{"compound": "Cu₃PtY₂", "space_group": "Pmm2", "method": "r²SCAN", "ΔH_f [eV per atom]": -0.53}
{"compound": "BaMg2P2O8", "space_group": "P-3", "method": "HSE06", "ΔH_f [eV per atom]": -2.91}
{"compound": "ZrPd9Ag2", "space_group": "P4/mmm", "method": "r²SCAN", "ΔH_f [eV per atom]": -0.32}
{"compound": "lithium orthovanadate", "space_group": "C2/m", "method": "RPA@r2SCAN", "remark": "doubtful: it includes the strain energy of another functional's geometry", "ΔH_f [eV per atom]": -2.32}
{"compound": "ordered ScIn₀.₅Al₀.₅", "space_group": "Pmmm", "method": "r²SCAN", "ΔH_f [eV per atom]": -0.50}
{"compound": "Zn₃Cd₂Se₃TeS", "space_group": "Cm", "method": "OFR2", "remark": "doubtful: it includes the strain energy of another functional's geometry", "ΔH_f [eV per atom]": -0.66}
{"compound": "ReTa₂RhBi₁₂O₂₈", "space_group": "P1", "method": "HSE06", "ΔH_f [eV per atom]": -1.44}
{"compound": "LaMgMnGe2", "space_group": "I-4m2", "method": "r²SCAN", "ΔH_f [eV per atom]": -0.63}
{"compound": "Nb₂Sr₄O₉", "space_group": "P1", "method": "r²SCAN", "ΔH_f [eV per atom]": -3.15}
{"compound": "SnCs₂O₂", "space_group": "P2₁2₁2₁", "method": "r2SCAN+rVV10", "ΔH_f [eV per atom]": -1.58}
{"compound": "ditungsten boride", "space_group": "I4/mcm", "method": "r2SCAN+rVV10", "ΔH_f [eV per atom]": -0.28, "expt.": "formation enthalpy -66.9 kJ/mol (tetragonal, 298 K)"}
{"compound": "AuCuAgY₃Te₆", "space_group": "P3", "method": "HSE06", "ΔH_f [eV per atom]": -1.08}
{"compound": "La9Al5S21", "space_group": "R3", "method": "HSE06", "ΔH_f [eV per atom]": -2.05}
{"compound": "CuPd₅P", "space_group": "P4/mmm", "method": "r²SCAN", "ΔH_f [eV per atom]": -0.33}
{"compound": "La5IrIn2", "space_group": "Pbam", "method": "r²SCAN", "ΔH_f [eV per atom]": -0.62}
{"compound": "OsMoWB", "space_group": "Cmc2₁", "method": "r²SCAN", "ΔH_f [eV per atom]": -0.19}
{"compound": "Al₃Fe₂Mn", "space_group": "P4/mmm", "method": "PET-OMat-S (machine-learned potential)", "ΔH_f [eV per atom]": -0.32}
{"compound": "zirconium monosilicide", "space_group": "Cmcm", "system": "NM calculation", "method": "r²SCAN", "ΔH_f [eV per atom]": -0.89, "expt.": "ZrSi (FeB type, Pnma): formation enthalpy -37 kcal/mol (298 K)"}
{"compound": "Au₄CuY₅", "space_group": "P4/mmm", "method": "r²SCAN", "ΔH_f [eV per atom]": -0.78}
{"compound": "HfUCa₂N₄", "space_group": "P2/m", "method": "r²SCAN", "ΔH_f [eV per atom]": -1.67}
{"compound": "Mn₇Fe₂", "space_group": "P6̄2m", "method": "optPBE-vdW", "remark": "doubtful: it includes the strain energy of another functional's geometry", "ΔH_f [eV per atom]": 0.04}
{"compound": "MgSr₂Te₃", "space_group": "P3̄m1", "method": "LDA", "ΔH_f [eV per atom]": -1.43}
{"compound": "SrH2PbO2Cl2", "space_group": "Cm", "method": "MACE-MPA-0+D3(BJ) (machine-learned potential)", "ΔH_f [eV per atom]": -1.86}
{"compound": "ZnCo₂Si", "space_group": "P4/mmm", "method": "r²SCAN", "ΔH_f [eV per atom]": -0.27}